According to r²SCAN+U, CaBiFeO4 (Pna21) has a formation energy of -2.04 eV/atom. According to r2SCAN, Ni0.55Hf0.25Zr0.2 metallic glass (remark: a learned potential made the glass; this method failed its lab check) has a κ_total(100 K) of 1.79 W/(m K), a κ_total(150 K) of 2.53 W/(m K), a κ_total(200 K) of 3.23 W/(m K), a κ_total(250 K) of 3.93 W/(m K), a κ_total(400 K) of 6.04 W/(m K) and a κ_total(500 K) of 7.47 W/(m K). According to LDA (VWN), fluorite-type platinum dialuminide has a computed electronic band gap of 0.00 eV. Experiment gives it a band gap of 0 eV (a metal, no gap). At the OFR2 level, Hg5ZnSe5Te (P3) shows a mean atomic volume of 28.7 Å³ per atom.